1. VSb2Se4 (C2/m): r2SCAN+rVV10 electron occupation of the 3d subshell per vanadium atom 3.8, centre of gravity of the occupied V 3d states with respect to the top of the valence band -1.16 eV, electron occupation of the 5s subshell per antimony atom 1.9, centre of gravity of the occupied Sb 5s states with respect to the top of the valence band -9.36 eV, electron occupation of the 5p subshell per antimony atom 2.5, electron occupation of the 4p subshell per selenium atom 4.6
2. HfPd6Ga (P4/mmm): r²SCAN electron occupation of the 5d subshell per hafnium atom 2.7, occupied Hf 5d band centre relative to E$_{F}$ -3.20 eV, electron occupation of the 4d subshell per palladium atom 9.3, occupied Pd 4d band centre relative to E$_{F}$ -2.90 eV, electron occupation of the 4s subshell per gallium atom 1.3, occupied Ga 4s band centre relative to E$_{F}$ -6.35 eV
3. C$_{19}$H$_{11}$Cl$_{2}$MnN$_{3}$ (#2): r2SCAN+rVV10 electron occupation of the 3d subshell per manganese atom 5.2, centre of gravity of the occupied Mn 3d states with respect to the top of the valence band -1.95 eV, electron occupation of the 2p subshell per carbon atom 2.6, centre of gravity of the occupied C 2p states with respect to the top of the valence band -5.81 eV, electron occupation of the 2p subshell per nitrogen atom 3.4, centre of gravity of the occupied N 2p states with respect to the top of the valence band -5.20 eV
4. Ir$_{3}$CoV$_{4}$ (#139): r²SCAN electron occupation of the 3d subshell per vanadium atom 3.9, occupied V 3d band centre relative to E$_{F}$ -2.22 eV, electron occupation of the 3d subshell per cobalt atom 7.8, occupied Co 3d band centre relative to E$_{F}$ -2.16 eV, electron occupation of the 5d subshell per iridium atom 7.9, occupied Ir 5d band centre relative to E$_{F}$ -3.69 eV